DFT results

Ge (P43212); GGA-PBEsol; calculated band gap E_g 0.4 eV
InGaI6 (C2), on the lattice of InGaAt6; SCAN; calculated band gap E_g 1.6 eV
RbAg2BiCl6 (R3); r²SCAN+rVV10; absolute value of eQV_zz/h at the bismuth nucleus 42.0 MHz; highest-frequency Bi NQR line 7.00 MHz
KAg₂Hg₂F₇ (Imm2); r²SCAN; m_e* 0.52 m_e
Ba₃Hf₂MoO₉ (C2/m); r²SCAN+U; convex hull distance ΔE_hull 5 meV per atom; calculated density 7.82 g/cm³; SOC-corrected formation energy -3.369 eV atom⁻¹
Ag₂PbNpCl₈ (P-1); r²SCAN+rVV10; convex hull distance ΔE_hull 47 meV per atom; cohesive energy 3.53 eV atom⁻¹; calculated density 4.84 g/cm³; SOC-corrected formation energy -1.432 eV atom⁻¹
CmZn₃As₃ (R-3); r²SCAN; mean net atomic charge of curium from Bader analysis 1.60 e; average Bader charge of Zn 0.55 e; average Bader charge of As -1.09 e
CaBeNbN3 (P21/m); r²SCAN; convex hull distance ΔE_hull 34 meV per atom; cohesive energy 5.71 eV atom⁻¹; calculated density 4.43 g/cm³
Ca₂Ir₃AlSi₄ (P-4m2); r²SCAN; Im ε_inter at ħω = 3 eV 9.3; Im ε_inter at ħω = 5 eV 6.5
Ca₃NpPu₂N₆ (C2/m); r²SCAN; DOS at the Fermi level (SOC included) 0.50 per eV per atom
melt-quenched amorphous In₂O₃–SnO₂–SiO₂–Ga₂O₃ (37 mol% In₂O₃, 34.8 mol% SnO₂, 20.3 mol% SiO₂, 8 mol% Ga₂O₃); r²SCAN+rVV10 (remark: a learned potential made the glass); mass density (ρ) 6.100 g/cm³; tensile modulus 104.763 GPa; average cation coordination 5.455; average distance between bonded atoms 2.058 Å; ΔE_form -1.986 eV atom⁻¹
Ga₄GeO₈(001) covered by monoclinic Ga₂O₃(100); r²SCAN+rVV10 with HSE06 band edges; valence band lineup (Ga₂O₃ measured from Ga₄GeO₈) -0.176 eV; conduction band lineup (Ga₂O₃ measured from Ga₄GeO₈) -0.256 eV
Ta₅NbSn₂ (P-4m2); r²SCAN; CIE 1976 lightness 79; a* -1; CIELAB b* 4; CIELAB chroma 4
Ti₂PdCu (P4/mmm), on the lattice of Sc2PdCu; r²SCAN; calculated band gap E_g 0.0 eV
FeZr₃F₁₅ (R-3c); HSE; maximum magnitude of the atomic-sphere moment μ(Fe) 4.17 Bohr magnetons
TiFePtZn (F-43m); r²SCAN; avg. spin mag. moment per Fe (own + induced) 1.88 Bohr magnetons
IrZnGa₂ (Cmcm); r²SCAN; unscreened plasma frequency 4.78 eV; rms band velocity at the Fermi level 6.07 ×10⁵ m/s; figure of merit ρ_0λ 14.7 ×10⁻¹⁶ Ω m²; ω_p,min 3.11 eV; highest plasma frequency ω_p in any direction 6.48 eV; ρλ product along the best axis 8.89 ×10⁻¹⁶ Ω m²
MgHgS₂ (P3m1); r²SCAN; m_e* 0.15 m_e
Zr₆Co₂N (C2/m), (001) slab; r²SCAN; WF 3.0 eV
YPt (Cmcm); r²SCAN; C44 48.5 GPa; C55 43.5 GPa; C66 29.7 GPa
barium trisulfide (P2₁2₁2); r²SCAN+rVV10; occupation n_5p per Ba atom 6.0; VBM-referenced center of mass of the occupied Ba 5p partial DOS -12.78 eV; occupation n_3p per S atom 4.6; VBM-referenced center of mass of the occupied S 3p partial DOS -3.24 eV
AgScTe2 (P-421m); r²SCAN+rVV10; average frequency weighted by the Ag partial VDOS 79 cm⁻¹; average frequency weighted by the Sc partial VDOS 165 cm⁻¹; average frequency weighted by the Te partial VDOS 106 cm⁻¹
Y₃Sc₂Sb₃ (P6₃/mcm); r²SCAN+rVV10; occupation n_4d per Y atom 2.2; centroid of the occupied Y 4d PDOS (E_F = 0) -1.97 eV; occupation n_3d per Sc atom 2.0; centroid of the occupied Sc 3d PDOS (E_F = 0) -1.64 eV; occupation n_5s per Sb atom 1.5; centroid of the occupied Sb 5s PDOS (E_F = 0) -10.05 eV
Sc₃Au₄Al₂ (C2/m); r²SCAN; C11 152 GPa; C12 101 GPa; C13 81.4 GPa; C22 221 GPa; C23 85.6 GPa; C33 150 GPa